DFT results

crystal & space group & method & remark & ΔE_f [eV atom⁻¹] & measured \\
\hline
OsSe₂ & Pa-3 & SCAN & - & -0.20 & formation enthalpy -28.7 kcal/mol (298 K) \\
ZrNi2Ir & Pmmn & r²SCAN & - & -0.52 & - \\
Cd2Zn3O5 & Cm & BEEF-vdW & - & -1.30 & - \\
Na₄LiInO₄ & C2 & r²SCAN+D3(BJ)-ATM & doubtful: it includes the strain energy of another functional's geometry & -1.56 & - \\
PdBiAs₂ & C2/m & r²SCAN & - & -0.16 & - \\
Ag3Cu & I4/mmm & optB88-vdW & - & 0.07 & - \\
RhSbS & P2₁3 & r²SCAN+rVV10 & - & -0.69 & - \\
Zn₂AgB & R3m & r²SCAN & - & 0.51 & - \\
CdTiO₃ & Pmc2₁ & r²SCAN & - & -2.52 & CdTiO3 (phase not stated): formation enthalpy -1231.8 kJ/mol (298 K) \\
Ag2In2TeS3 & C2 & r²SCAN+rVV10 & - & -0.48 & - \\
BaAl₂HfO₆ & R32 & SCAN & doubtful: it includes the strain energy of another functional's geometry & -3.24 & - \\
InGa₆As₅P₂ & Imm2 & r²SCAN & - & -0.45 & - \\
LaMn₁₂C₆ & R-3m & r²SCAN & - & 0.02 & - \\
RbNa₂Sc(PO₄)₂ & P-3m1 & r²SCAN & - & -2.74 & - \\
BaNiO2 & P3121 & r²SCAN+U & - & -1.98 & - \\
La₃MgZn₈ & R3m & r²SCAN & - & -0.29 & - \\
Mg₂PdAu₄Zn & P4/mmm & r²SCAN & - & -0.46 & - \\
Ba₂CaUO₆ & P2₁/c & r²SCAN & - & -3.39 & Ba2CaUO6 (perovskite type): formation enthalpy -3295.8 kJ/mol, or -3.4159 eV/atom (298.15 K, solution calorimetry) \\
TaGe & I4₁md & PET-OMat-S (machine-learned potential) & - & -0.02 & - \\
Cd2SbAt & I-42d & r²SCAN+rVV10 & - & -0.20 & - \\
VFeCoBe & F-43m & r²SCAN & - & -0.18 & - \\
KCuSe & P6₃/mmc & HSEsol & - & -0.84 & - \\
InGaSbAs & P3m1 & rSCAN & doubtful: it includes the strain energy of another functional's geometry & -0.25 & - \\
La₂MnNbN₅ & Cmc2₁ & r²SCAN & - & -1.21 & - \\
Ba₃B₁₀O₁₇Br₂ & C2/c & r²SCAN & - & -2.76 & - \\
La₂Sc₄P₂S & Cm & HSE & doubtful: it includes the strain energy of another functional's geometry & -1.17 & - \\
RbNaTiS3 & Cmcm & r²SCAN+rVV10 & - & -1.55 & - \\
PaUSbN₂ & I4mm & r²SCAN & - & -1.62 & - \\
NiAgBi₂ & P-3m1 & r²SCAN & - & 0.05 & - \\
KLiMoCl₆ & Cc & r²SCAN+U+rVV10 & - & -1.56 & - \\
CeNi9Si2 & I41/amd & r²SCAN & - & -0.45 & - \\
RbBe₂(BO₃)F₂ & R-3c & r²SCAN & - & -3.04 & - \\